CuNiO2 (I41/amd) / r2SCAN / net moment per formula unit 0.00 μB
ScNiGa (P-62m) / r2SCAN / net moment per formula unit 0.00 μB
V4C (I41/amd) / r2SCAN / net moment per formula unit 0.00 μB
Cu1 O6 Pt2 Sc1 (P-1) / r2SCAN (remark: the magnetic order is undecided) / net moment per formula unit 0.5 μB
Al1 Cs2 F6 Na1 (Fm-3m) / HSE06 / net moment per formula unit 0.00 μB
Cu5 Pt4 (I4/mmm) / r2SCAN / net moment per formula unit 0.00 μB
SrMnWO6 (P312) / DSH / net moment per formula unit 3.00 μB
Ga1 V1 Zn1 (P63/mmc) / r2SCAN (remark: another spin order may be lower) / net moment per formula unit 1.65 μB
TaSe (P1) / r2SCAN+rVV10 (remark: the magnetic order is undecided) / net moment per formula unit 0.0 μB
Au3 Cs2 Zn3 (P3m1) / r2SCAN+rVV10 / net moment per formula unit 0.00 μB
TaMnIr2 (P4/mmm) / r2SCAN / net moment per formula unit 0.00 μB
Sc4FeAu3 (P4/mmm) / r2SCAN / net moment per formula unit 1.02 μB